Computed values

At the PBEsol level, BeZnS2 [I-42d] shows a unit cell volume (Z = 4) of 263.7 Å³.